{"formula": "O8Si2TiZr", "sg": "Imm2", "xc": "CHGNet 0.3.0 (machine-learned potential)", "cell volume V [Å³]": 239.1, "number of formula units Z": 2}
{"formula": "SnGe9Si2", "sg": "P3m1", "xc": "GGA-PBEsol", "cell volume V [Å³]": 279.2, "number of formula units Z": 1}
{"formula": "BaMgSi", "sg": "P4/nmm", "xc": "rev-vdW-DF2", "cell volume V [Å³]": 166.5, "number of atoms in the cell": 6}
{"formula": "Ca4CdSn2", "sg": "R-3m", "xc": "LDA", "cell volume V (hexagonal axes) [Å³]": 605.4, "number of formula units Z": 3}